Calculations on a-Si32C28H40 (mass density 1.766 g cm⁻³) with DFT-r2SCAN (remark: a learned potential made the glass) yield a static relative permittivity of 5.541.
With r²SCAN+U, we obtain for Cs2CeInCl6 (space group #59) an on-site magnetic moment m_Ce of 0.99 μB.
Calculations on WFe3Si2 (space group #123) (uniaxial strain ε = +1.5% along [100]) with HSE12 (remark: without LO-TO splitting) yield a top zone-centre optical mode of 470 cm-1.
With DFT-r2SCAN, we obtain for YTiAs (space group #129) a spontaneous magnetization of 0.12 T and a P(E_F) of -8 %.
With DFT-r2SCAN, we obtain for Ti substituting for Ca (Ti_Ca) (next to 6 As and 6 Cu) in Ca3Cu2Ni2As4 (space group #164) (1 out of 9) a cell parameter a of 4.024 Å, a lattice constant c of 14.56 Å, a mean dopant–neighbour distance over the 12 closest atoms of 3.005 Å and a per-atom volume change ΔV/V_0 of -2.263 %.
Calculations on C substituting for O (C_O) in KScO2 (space group #166) with DFT-HSE06 (remark: further charges may be stable) yield a transition level ε(0/+4) measured from the VBM of 2.45 eV, a transition level ε(0/+4) measured down from the CBM of 2.91 eV, an acceptor ionization energy (-1/0) of 3.35 eV, a transition level ε(-1/0) measured down from the CBM of 2.01 eV, a transition level ε(-2/-1) measured from the VBM of 3.93 eV and a transition level ε(-2/-1) measured down from the CBM of 1.44 eV.
Calculations on CaAg3Sb2 (space group #71) with DFT-r2SCAN yield a worst-axis ρ_0λ of 204 ×10⁻¹⁶ Ω m².
Calculations on ZnSnSbP (space group #9) with GW (G0W0 from r²SCAN) yield a calculated energy band gap of 0.89 eV.
With DFT-r2SCAN, we obtain for HfTi2Ag (space group #123) a nearest-neighbour Ti–Ag distance of 2.90 Å and a nearest-neighbour Hf–Ti distance of 2.98 Å.
With DFT-r2SCAN, we obtain for SrLaGa (space group Pnma) a solar absorptance of an opaque sample of 45 %, a luminous transmittance T_lum for a 10 nm thin film of 22 %, a spectral width of the hyperbolic regime of 0.00 eV and an interband ε_2 averaged over 800–2500 nm of 26.
With r²SCAN+rVV10, we obtain for C20H19F (space group #2) an average Bader charge of C of 0.01 e, an average Bader charge of H of 0.03 e and an average Bader charge of F of -0.70 e.
Calculations on V3C (space group #62) with DFT-r2SCAN yield a vanadium 3d occupation number per atom of 3.9, an occupied V 3d band center relative to the Fermi level of -1.94 eV, a carbon 2p occupation number per atom of 3.5 and an occupied C 2p band center relative to the Fermi level of -4.39 eV.
Calculations on LiCeIn2Br6 (space group #14) with r²SCAN+U yield an on-site magnetic moment m_Ce of 1.01 μB.
With DFT-r2SCAN, we obtain for Hf2RuPt5 (space group Pbam) a mean atomic volume of 15.8 Å³/atom.
Calculations on the (111) surface of CuBe (space group P213) with DFT-r2SCAN yield a surface energy of 1.94 J/m².
Calculations on Zn5Ga2Al4 (space group #12) with DFT-r2SCAN yield an electric field gradient V_zz at Ga of 2.54 ×10²¹ V/m², an asymmetry parameter of the electric field gradient at Ga of 0.38, a magnitude of the Ga quadrupole coupling constant of 10.5 MHz and a frequency of the uppermost Ga NQR line of 5.37 MHz.
With DFT-r2SCAN, we obtain for ScCo5 (space group #216) a magnetic moment per atom of 1.31 μB/atom.
With DFT-r2SCAN, we obtain for Ca2Ni4IrSb3 (space group P-4m2) a density of electronic states at ε_F of 0.75 per eV per atom.
Calculations on Ba6ThO8 (space group Fm-3m) with DFT-r2SCAN yield a VB1–VB2 splitting of 0.00 eV.
When NbSe3 (P21/m) is measured, the plasma energy is 1.15 eV (along chain direction). With r²SCAN+rVV10, we obtain for niobium triselenide (NbSe3) (space group #63) an unscreened Drude plasma frequency ħω_p of 4.61 eV, a lowest of the three principal unscreened plasma energies of 1.79 eV, a lowest plasmon energy of 19.98 eV, a solar absorptance of an opaque sample of 57 % and a spectral width of the hyperbolic regime of 0.57 eV.
Calculations on selenium monosulfide (SeS) (space group #5) with r²SCAN+rVV10 and r²SCAN yield a maximum clamped-film piezoelectric constant e_31,f of 0.31 C/m² and a maximum energy harvesting figure of merit of 1.7 GPa.
Calculations on Au4Cd2Sn3BiSb2 (space group #121) with DFT-HSE06 yield a mean atomic volume of 25.1 Å³/atom.
Calculations on electron self-trapping in BeCN2 (space group #122) with DFT-r2SCAN yield a polaron self-trapping energy of 1.07 eV, an E_c − E_t of 3.08 eV, a strain energy of the distorted lattice of 2.01 eV and a migration barrier of 0.64 eV.
Calculations on CdZn4Se4S (space group Imm2) with r²SCAN + spin-orbit coupling yield an intrinsic a-axis conductivity normalised by the relaxation time τ at 900 K of 0.00017 ×10¹⁸ per Ω m s, an undoped electrical conductivity over relaxation time along the b axis at 900 K of 0.00016 ×10¹⁸ per Ω m s and a ratio of c-axis electrical conductivity to relaxation time at 900 K without doping of 0.00016 ×10¹⁸ per Ω m s.